First-principles data

With r²SCAN, we obtain for the Eu-Mg-Rh compound EuMgRh in P-62m, #189 a states at the Fermi level per eV per atom of its element (Eu 5d) of 0.44, a states at the Fermi level per eV per atom of its element (Eu 4f) of 1.87 and a states at the Fermi level per eV per atom of its element (Rh 4d) of 0.47. Calculations on Y3Te2Se in C2/m, #12 with r2SCAN+rVV10 yield a states at the Fermi level per eV per atom of its element (Y 4d) of 0.65, a states at the Fermi level per eV per atom of its element (Te 5s) of 0.007, a states at the Fermi level per eV per atom of its element (Te 5p) of 0.059 and a states at the Fermi level per eV per atom of its element (Se 4p) of 0.031. Calculations on gadolinium manganese germanide (GdMnGe) in Pnma, #62 with r²SCAN yield a states at the Fermi level per eV per atom of its element (Gd 5d) of 0.50, a states at the Fermi level per eV per atom of its element (Gd 4f) of 0.022, a states at the Fermi level per eV per atom of its element (Mn 3d) of 0.50, a states at the Fermi level per eV per atom of its element (Ge 4s) of 0.015 and a states at the Fermi level per eV per atom of its element (Ge 4p) of 0.10. With r²SCAN, we obtain for the Rh-Pd-Pt compound RhPd6Pt12 in R-3, #148 a states at the Fermi level per eV per atom of its element (Rh 4d) of 1.49, a states at the Fermi level per eV per atom of its element (Pd 4d) of 1.25 and a states at the Fermi level per eV per atom of its element (Pt 5d) of 1.32. Calculations on dinickel phosphide in Fm-3m, #225 with r²SCAN yield a states at the Fermi level per eV per atom of its element (Ni 3d) of 0.81 and a states at the Fermi level per eV per atom of its element (P 3p) of 0.47. With r²SCAN, we obtain for the Eu-Pd-Tl compound EuPdTl2 in Cmcm, #63 a states at the Fermi level per eV per atom of its element (Eu 5d) of 0.44, a states at the Fermi level per eV per atom of its element (Eu 4f) of 0.53, a states at the Fermi level per eV per atom of its element (Pd 4d) of 0.19, a states at the Fermi level per eV per atom of its element (Tl 6s) of 0.076 and a states at the Fermi level per eV per atom of its element (Tl 6p) of 0.52. Calculations on strontium protactinium neptunium nitride (Sr4PaNp3N8) in R-3m, #166 with r²SCAN yield a states at the Fermi level per eV per atom of its element (Sr 4d) of 0.13, a states at the Fermi level per eV per atom of its element (Pa 6d) of 0.053, a states at the Fermi level per eV per atom of its element (Pa 5f) of 0.16, a states at the Fermi level per eV per atom of its element (Np 6d) of 0.14, a states at the Fermi level per eV per atom of its element (Np 5f) of 0.77 and a states at the Fermi level per eV per atom of its element (N 2p) of 0.041. With r²SCAN, we obtain for lanthanum cobalt iridium arsenide (La2CoIr3As4) in P-4m2, #115 a states at the Fermi level per eV per atom of its element (La 5d) of 0.51, a states at the Fermi level per eV per atom of its element (La 4f) of 0.090, a states at the Fermi level per eV per atom of its element (Co 3d) of 0.61, a states at the Fermi level per eV per atom of its element (Ir 5d) of 0.39, a states at the Fermi level per eV per atom of its element (As 4s) of 0.041 and a states at the Fermi level per eV per atom of its element (As 4p) of 0.23.